First-principles data

Compound; Space group; Method; Result
HfTiSnC; P-6m2; DFT (r2SCAN); "ΔE_hull 21 meV/atom; crystal binding energy relative to isolated atoms 6.28 eV atom⁻¹; total density of states (TDOS) at EF 0.41 per eV per atom; bare Sommerfeld coefficient 3.88 mJ/(mol K²); crystallographic density Dx 9.19 g/cm^3; ΔEf with SOC -0.796 eV atom⁻¹"
RuNiP; F-43m; PBEsol+DMFT; Sommerfeld coefficient γ 3.663 mJ/(mol K²)
monoclinic Cu₂Cr₃TaS₈; Pm, no. 6; DFT (r2SCAN); "ΔE_hull 82 meV/atom; crystal binding energy relative to isolated atoms 4.45 eV atom⁻¹; total density of states (TDOS) at EF 0.17 per eV per atom; bare Sommerfeld coefficient 5.7 mJ/(mol K²); crystallographic density Dx 4.76 g/cm^3; ΔEf with SOC -0.889 eV atom⁻¹"
PrRuGe; P4/nmm; ab initio molecular dynamics (r2SCAN, at a learned potential's melting point); "enthalpy of fusion from ab initio molecular dynamics 102.6 kJ/mol; (V_liquid − V_solid)/V_solid at Tm 4.1 %; V_solid at the calculated melting point Tm (ab initio MD) 22.82 A^3/atom; melt density from ab initio molecular dynamics at the calculated melting temperature 7.33 g/cm^3; atom-averaged self-diffusivity of the melt at the predicted melting point from first-principles molecular dynamics 1.6 10⁻⁵ cm²/s; electronic density of states at the Fermi energy, N(EF), in the molten state at the predicted melting temperature (ab initio MD) 0.80 per eV and atom"